Simulation summary

BrCa₂P (#166); PBEsol; isobaric heat capacity at 300 K 96.48 J/(mol K); absolute entropy at 298.15 K 138.76 J/(mol K); long-wavelength index of refraction (isotropic average) 2.430
CaS₂Sr (#166); PBEsol; isobaric heat capacity at 300 K 95.00 J/(mol K); absolute entropy at 298.15 K 123.68 J/(mol K); long-wavelength index of refraction (isotropic average) 2.248; double refraction (n_e − n_o) 0.004
InN₂Sc (#166); PBEsol; isobaric heat capacity at 300 K 81.48 J/(mol K); absolute entropy at 298.15 K 78.24 J/(mol K); long-wavelength index of refraction (isotropic average) 3.146
CuIn₂ (#225); PBEsol; isobaric heat capacity at 300 K 76.05 J/(mol K); absolute entropy at 298.15 K 126.21 J/(mol K)